Computed values

At the PET-OMAD-S (machine-learned potential) level, half-Heusler NiScSb shows a cell volume V of 219.9 Å³ and a number of formula units Z of 4.

According to HISS, Cd5MgS2Te4 (space group P3m1) has a cell volume V (Z = 1) of 372.8 Å³ and a volume per atom of 31.07 Å³.

According to WC, C (space group Fd-3m) has a cell volume V (8 atoms) of 46.00 Å³.

According to HSEsol, MnBaSb (space group P4/nmm) (remark: not the ground state) has a cell volume V (Z = 2) of 176.7 Å³ and a volume per atom of 29.45 Å³.

At the DFT (LDA) level, Pb2C (space group I-4m2) shows a cell volume V (Z = 4) of 274.2 Å³.

At the DFT-r2SCAN level, Ag3VTe4 (space group P-43m) shows a cell volume V (8 atoms) of 262.6 Å³ and a volume per atom of 32.82 Å³.

According to r²SCANh, Al3InP4 (space group P-43m) has a cell volume V of 172.8 Å³ and a number of formula units Z of 1.

At the DFT-PBEsol level, L12 Al3Sc shows a cell volume V (4 atoms) of 67.33 Å³ and a volume per atom of 16.83 Å³.